La2RuRh4B4 (lanthanum ruthenium rhodium boride) (space group Fmmm, no. 69) by r²SCAN → Drude plasma frequency 2.68 eV, v_F,rms 5.24 ×10⁵ m/s, electrical resistivity times electron MFP 37.9 ×10⁻¹⁶ Ω m², smallest intraband plasma frequency 2.36 eV, maximum plasma frequency 3.07 eV, ρλ product along the best axis 28.0 ×10⁻¹⁶ Ω m²
intermetallic La2PtCuSn4 (space group Amm2, no. 38) by r²SCAN → Drude plasma frequency 2.98 eV, v_F,rms 5.37 ×10⁵ m/s, electrical resistivity times electron MFP 33.0 ×10⁻¹⁶ Ω m², smallest intraband plasma frequency 2.37 eV, maximum plasma frequency 3.46 eV, ρλ product along the best axis 26.1 ×10⁻¹⁶ Ω m²
Er4RhIn (space group F-43m) by r²SCAN → Drude plasma frequency 1.10 eV, v_F,rms 1.86 ×10⁵ m/s, electrical resistivity times electron MFP 81.6 ×10⁻¹⁶ Ω m²
LaNbGe (lanthanum niobium germanide) (space group I4/mmm, no. 139) by r²SCAN → Drude plasma frequency 2.87 eV, v_F,rms 3.50 ×10⁵ m/s, electrical resistivity times electron MFP 23.2 ×10⁻¹⁶ Ω m², smallest intraband plasma frequency 1.44 eV, maximum plasma frequency 3.37 eV, ρλ product along the best axis 17.6 ×10⁻¹⁶ Ω m²